First-principles data

With r2SCAN+U, we obtain for CoLiBr2F in C2/m, #12 a volume of the unit cell of 388.0 Å³ and a number of formula units Z of 4.
With r2SCAN+rVV10, we obtain for NiSO3·5H2O in P1, #1 a volume of the unit cell (20 atoms) of 161.6 Å³ and a volume per atom of 8.080 Å³.
Calculations on IrLa2 in Pnma, #62 with r²SCAN yield a volume of the unit cell (Z = 4) of 405.4 Å³.
With PBE, we obtain for Cd5S2SeTe2 in I-4m2, #119 a volume of the unit cell of 612.8 Å³ and a number of atoms in the cell of 20.